## tetragonal Li8N2Te (I4_1md)
HSE06 with spin-orbit coupling results
Rashba spin-orbit coupling parameter at the top of the valence band in HSE06: 0.08 eV Å
difference between the minimum direct gap and the fundamental gap (HSE06+SOC): 0.16 eV
overall weight of one spin axis in the VB-edge spin texture with the HSE06 hybrid functional: 50 %
valley splitting at the valence band maximum (HSE06): 0.000 meV